First-principles data

## orthorhombic Sr$_{2}$Rh$_{4}$PtB$_{4}$ (001) (Fmmm), terminated by half a layer of Rh over Sr
r²SCAN results
direction-averaged surface stress (tensile positive): 2.2 N/m

## Ca2LaHfAs4 (P2/m)
r2SCAN+rVV10 results
volume: 25.3 A^3/atom

## orthorhombic Ca$_{3}$CuAl$_{4}$ (Pmmn)
r²SCAN results
Cu 3d orbital occupancy per atom: 9.8
E$_{F}$-referenced center of mass of the occupied Cu 3d partial DOS: -3.30 eV
Al 3p orbital occupancy per atom: 2.8
E$_{F}$-referenced center of mass of the occupied Al 3p partial DOS: -2.12 eV

## rhombohedral Sr$_{6}$CaZr(BO$_{3}$)$_{6}$ (R$\bar{3}$), interstitial H ($\mathrm{H_{i}}$), in the growth limit that most favours this defect
r2SCAN with HSE06 band edges results
defect formation energy E^f for a mid-gap Fermi level: 1.35 eV

## TeF4 (P212121)
r2SCAN and r2SCAN+rVV10 results
remark: signs depend on the cell's orientation
r$_{63}$^ion: 0.58 pm/V
r$_{52}$^ion: 0.41 pm/V
r$_{41}$^ion: 0.28 pm/V

## GaAlPSb (Pmc21)
r²SCAN results
ρ: 4.230 g/cc
mean distance to the closest neighbouring atom: 2.449 Å
lattice parameter a: 4.091 Å
b lattice parameter: 7.092 Å
unit-cell edge length c: 6.749 Å
average P-site bond length (4 nearest neighbors): 2.404 Å

## Cs2PoBr2Cl4 (I4/mmm)
r²SCAN results
ρ: 4.052 g/cc
mean distance to the closest neighbouring atom: 2.918 Å
lattice parameter a: 7.711 Å
unit-cell edge length c: 10.70 Å
nearest-neighbor distance averaged over Br atoms: 2.767 Å
nearest-neighbor distance averaged over Cl atoms: 2.616 Å

## scheelite-type calcium molybdenum oxide
r2SCAN+rVV10 results
bulk modulus B: 90 GPa
experimental value: bulk modulus 81 GPa (powellite, single crystal, 298 K, adiabatic)

## cubic Nb$_{3}$Ga$_{2}$C (P4$_{1}$32)
GGA-PBEsol results
G$_{VRH}$: 110.7 GPa
Hill Young's modulus E$_{H}$: 281.2 GPa
C$_{11}$: 327.6 GPa
C$_{12}$: 142.7 GPa
C$_{44}$: 124.8 GPa
Poisson's ratio from the Hill-averaged bulk and shear moduli: 0.271

## orthorhombic B$_{6}$H$_{10}$ (nido-hexaborane) (Cmc2$_{1}$)
r2SCAN+rVV10 results
density of states effective mass for electrons: 1.8 m0
300 K effective density of conduction-band states N$_{C}$: 6.1e+19 cm^-3
ΔE to next CB: 0.14 eV
hole effective mass: 3.7 m0
hole DOS effective mass: 3.6 m0
effective density of states at the valence band edge at 300 K: 1.7e+20 cm^-3

## orthorhombic InTa$_{3}$N$_{6}$ (Ibca)
r²SCAN results
ρ: 10.20 g/cc
ΔE vs. competing phases: 117 meV per atom
energy of cohesion: 6.42 eV per atom

## triclinic C$_{16}$H$_{14}$IN$_{3}$S$_{2}$ (P1)
r2SCAN+D3(BJ) results
CBM effective mass: 3.76 m0

## Mg2SeS (R-3m), electrons
HSE06+SOC results
thermopower at 900 K for a doping level of 1e+18 cm⁻³: -586 uV/K
thermopower at 900 K for a doping level of 1e+19 cm⁻³: -388 uV/K
thermopower at 900 K for a doping level of 1e+20 cm⁻³: -200 uV/K
thermopower at 900 K for a doping level of 1e+21 cm⁻³: -65 uV/K

## trigonal AcScPuO$_{6}$ (P$\bar{3}$1c)
r2SCAN+U results
E$_{hull}$: 65 meV per atom
ρ: 7.21 g/cc

## monoclinic CsTlZnBr$_{4}$ (P2$_{1}$/m)
r2SCAN+rVV10 results
volume: 33.8 A^3/atom

## CaTi2O5 (C2)
r²SCAN results
CBM effective mass: 1.20 m0

## SmPtSi (I41md)
MACE-MPA-0 (machine-learned potential) results
volume: 21.2 A^3/atom

## Sc5SbSe4 (R-3m)
r2SCAN+rVV10 results
shear modulus G: 48 GPa
Young's modulus E: 120 GPa

## orthorhombic NaYb$_{2}$F$_{7}$ (Cmm2)
r²SCAN results
mean atoms-in-molecules (AIM) basin volume for Na: 8.9 Å^3
mean atoms-in-molecules (AIM) basin volume for Yb: 11.8 Å^3
mean atoms-in-molecules (AIM) basin volume for F: 16.6 Å^3

## monoclinic C$_{3}$H$_{6}$CrN$_{2}$O$_{6}$ (P2$_{1}$/m)
r2SCAN+rVV10 results
remark: without LO-TO splitting
highest Γ-point phonon frequency: 3637 1/cm

## tetragonal Pb$_{2}$IBrF$_{2}$ (P4mm)
r2SCAN+rVV10 results
mean atoms-in-molecules (AIM) basin volume for Pb: 21.8 Å^3
mean atoms-in-molecules (AIM) basin volume for I: 40.9 Å^3
mean atoms-in-molecules (AIM) basin volume for Br: 32.9 Å^3
mean atoms-in-molecules (AIM) basin volume for F: 13.1 Å^3

## C4H7I2NS2 (Cc), at 10 GPa
HISS results
remark: doubtful
CBM effective mass: 2.31 m0

## hexagonal yttrium disilicide (11$\bar{2}$0)
r²SCAN results
electron work function: 3.79 eV
experimental value: YSi2 (phase not stated): work function 3.2 eV (thermionic emission)

## orthorhombic RbZnAuS$_{2}$ (Cmme), temperature: 300
Boltzmann equation in the hybrid HSE06 results
average lattice thermal conductivity at 300 K from the Boltzmann transport equation (HSE06): 0.72 W/(m K)
HSE06 Boltzmann-transport lattice thermal conductivity κ$_{l}$ along the poorest-conducting direction at 300 K: 0.31 W/(m K)
anisotropy factor κ$_{lat}$(max)/κ$_{lat}$(min) at T = 300 K from the BTE with the HSE06 hybrid functional: 3.40
mean relative phonon linewidth at 300 K (BTE, HSE06): 6.27 %
off-diagonal fraction κ$_{OD}$/κ$_{L}$ at 300 K from phonon Boltzmann transport at the HSE06 level: 16.23 %